First-principles data

1. La3Co2Ni4 (C2/m): r2SCAN total magnetic moment per atom 0.0 μB/atom
2. Cu2MgSi4O12 (P-1): r2SCAN average Bader volume per Cu atom 9.0 Å3, average Bader volume per Mg atom 4.7 Å3, average Bader volume per Si atom 2.7 Å3, average Bader volume per O atom 14.5 Å3
3. marcasite-type RuN2: HSE12s mean atomic volume 9 Å3/atom
4. InGa7As8 (F-43m), interstitial H: the study of a defect (r2SCAN, against HSE06's band edges) defect formation energy at mid-gap under the most favorable growth conditions 1.94 eV
5. Nb6MnRu (I4/mmm): r2SCAN mean atomic volume 17 Å3/atom
6. Rb3InBr4 (I4/mmm): r2SCAN+rVV10 Rb 4p electron count per atom (filled states) 6.0, band center ε_4p − E_VBM of occupied Rb states -10.44 eV, In 5s electron count per atom (filled states) 1.9, band center ε_5s − E_VBM of occupied In states -2.79 eV, In 5p electron count per atom (filled states) 0.8, Br 4p electron count per atom (filled states) 5.7
7. BeHgGe2P4 (I-4): GW (G0W0@PBE) theoretical E_gap 1.5 eV
8. rhombohedral Pd20Te7(01-12)/orthorhombic LaRh(010) interface: r2SCAN+rVV10 work of separation W_sep 2.38 J m-2, shortest interatomic distance across the interface 2.65 angstrom, contact potential difference V_CPD 1.94 eV
9. LaPt5Ge2 (Immm): r2SCAN mean atomic volume 18 Å3/atom
10. C2H6Br5SeTa (Cmc21): SCAN+rVV10 mean atomic volume 19 Å3/atom
11. SrSnOTe (Pnma): r2SCAN+rVV10 m*_DOS (electrons) 1.8 m_e, effective density of states in the conduction band at 300 K 5.9e+19 cm^-3, CB1–CB2 separation 0.00 eV, effective hole mass 0.60 m_e, DOS effective mass m*_DOS (holes) 0.94 m_e, effective valence band density of states (300 K) 2.3e+19 cm^-3
12. TiRhAu2 (P4/nmm): r2SCAN ΔEf -0.5 eV atom⁻¹
13. SrIrO4 (Pbcm): r2SCAN average vibrational frequency of the strontium atoms 133 cm^-1, average vibrational frequency of the iridium atoms 192 cm^-1, average vibrational frequency of the oxygen atoms 430 cm^-1
14. ordered ZnS0.8Te0.2 (Imm2): PET-OMAD-S+D3(BJ) (machine-learned potential) bulk modulus B 74 GPa
15. Ba2RuRhGe2 (P-4m2), Ni atom occupying a Rh lattice site (Ni_Rh), site fraction 1/4: PET-OMat-S (machine-learned potential) energy of substitution 0.8 eV
16. Pb3ZrTi2O9 (Pmm2), (100) surface, ending in ZrTi2O6 over Pb3O3, from the bulk band edges: HSE06 surface ionisation energy 5.7 eV
17. 21R-SiC, N atom occupying a C lattice site (N_C), 3a position (0, 0, 0.13), optimal growth conditions for forming this defect: r2SCAN with HSE06 band edges charge-state +1 formation energy (EF at the VB maximum) -1.29 eV, charge-state 0 formation energy (EF at the VB maximum) 1.38 eV
18. Ba2GeTe5 (Pnma): r2SCAN+rVV10 ΔEf -1.1 eV atom⁻¹
19. MnSnVO6 (Pca21): r2SCAN+U+rVV10 (remark: the magnetic order is undecided) total magnetic moment per atom 0.4 μB/atom
20. YZn4Ag (F-43m): PET-OMat-S (machine-learned potential) wavenumber of the lowest-lying optical phonon at the Brillouin zone centre (negative if imaginary) 56.62 cm^-1
21. Mg2Ti7O15 (P21/m): r2SCAN+U total magnetic moment per atom 0.1 μB/atom
22. NaAg2Cl4 (Imma): r2SCAN+rVV10 DOS at EF 0.50 per eV per atom
23. Ti2Ir3Al2 (R-3m), 193Ir Mössbauer spectrum: r2SCAN mean isomer shift δ with respect to metallic iridium 1.20 mm/s
24. Ac3Si2S8I (C2/c), interstitial H, in the growth that favours it most: r2SCAN+rVV10 with HSE06 band edges defect formation energy with EF halfway between the VBM and CBM 1.61 eV